Simulation summary

| Formula | Space group | Case | Method | Remark | Result |
|---|---|---|---|---|---|
| Sc2CI2 | P-3m1 | -1.5% biaxial strain in the (0001) plane, other dimensions held | HSE06+D3 | - | calculated energy band gap 0.5 eV |
| B1 NdSe | - | - | r2SCAN+rVV10 | - | mean net atomic charge of Nd from Bader analysis 1.56 e; mean net atomic charge of Se from Bader analysis -1.56 e |
| intermetallic Sc₆Rh₅Ir | Cmmm | - | r²SCAN | - | Fermi-level density of states 0.26 per eV per atom |
| intermetallic Hf₄RhGa | I422 | - | r²SCAN | - | λ at the reflectance dip 460 nm; reflectivity at the dip wavelength 47 % |
| Te(O₀.₆₂₅S₀.₃₇₅)₂ | P4₁2₁2 | chemically disordered alloy | r²SCAN | The cell didn't keep the structure that is given, since its atoms moved up to 1.7 Å from their sites and it was strained by 5%, so its values are those of a distorted form | ΔH_f -0.5 eV per atom |
| CdI2-type ZrTe₂ | - | - | r2SCAN+rVV10 | - | C_abs/V of a small sphere in water (400–700 nm) 17 μm²/μm³; C_abs/V of a small sphere in water (700–1350 nm) 4.3 μm²/μm³ |
| strontium gallium tin silicide (Sr₃Ga₂SnSi) | Imm2 | - | r²SCAN | - | mean atomic volume 29 Å³/atom |
| wurtzite ZnSe | P63mc | interstitial H | HSE | - | (−1/+1) level relative to the valence band maximum 1.68 eV; (−1/+1) level's depth below the conduction band minimum 0.77 eV |
| Mn5Pd4Sn3 | I4/mmm | - | r²SCAN | - | ΔH_f -0.4 eV per atom |
| yttrium manganese aluminum sulfide (YMnAlS₄) | Imma | - | r²SCAN | - | root mean square displacement (RMSD) of Al along the crystallographic a axis at 298 K 0.086 angstrom; RMS atomic displacement (Al, b axis, 298 K) 0.089 angstrom; Al c-axis RMS displacement at 298 K 0.089 angstrom; root mean square displacement (RMSD) of S along the crystallographic a axis at 298 K 0.091 angstrom; RMS atomic displacement (S, b axis, 298 K) 0.095 angstrom; S c-axis RMS displacement at 298 K 0.095 angstrom |
| La3LuS6 | P3m1 | - | PET-OMAD-S+D3(BJ) (machine-learned potential) | doubtful: it relaxed to a cell whose proportions differ from the given one's by over 8% | bulk elastic modulus 63 GPa |
| tin niobium sulfide (SnNb₃S₆) | P6₃22 | valence-band holes | r2SCAN+SOC | The undoped crystal's own electrons and holes change the coefficient by 10 μV/K or more up to 10²¹ per cm³ at 300 K, up to 10²¹ at 600 K and up to 10²¹ at 900 K, and the second set's often at heavier doping and lower temperature too. Those values hang on the overlap, and on giving electrons and holes the same relaxation time. r2SCAN can close a real gap. HSE06 gives these bands no gap | maximum PF/τ at 300 K 2.1 ×10¹⁰ W/(m K² s); maximum PF/τ at 600 K 7.9 ×10¹⁰ W/(m K² s); maximum PF/τ at 900 K 15 ×10¹⁰ W/(m K² s) |